Simulation summary

According to hybrid DFT (HSE06), chalcopyrite silver aluminium diselenide has a magnetic moment per formula unit of 0.00 μB.

According to DFT-PBEsol, Cd2Mn2O7 (#227) (remark: another spin order may be lower) has a magnetic moment per formula unit of 4.00 μB.

At the MS2 level, NaAu4In2 (I4/mmm) shows a magnetic moment of 0.00 μB/formula unit.

At the DFT (LDA) level, LiRuF6 (#148) (remark: other calculations of this phase find no net moment) shows a total magnetic moment of 3.00 μB/formula unit.

According to DFT-PBEsol, KYIrO4 (I4mm) has a net moment per formula unit of 0.41 μB.

At the DFT (r2SCAN) level, LiO2 (P63/mmc) (remark: the magnetic order is undecided) shows a magnetic moment of 0.00 μB/formula unit.

According to r2SCAN+rVV10, AgScO2 (P63/mmc) has a total magnetic moment of 0.00 μB per formula unit.

According to DFT-PBEsol, RhCo6 (#12) (remark: another spin order may be lower) has a net magnetic moment of 10.39 μB per formula unit.